crystal  space group  method  result
orthorhombic platinum gold boride (PtAuB2)  F222, #22  PBEsol  unit cell volume (16 atoms) 222.3 Å³
tetragonal zinc selenide (ZnSe)  P42/mnm, #136  PET-OMat-S (machine-learned potential)  conventional cell volume (Z = 4) 199.0 Å³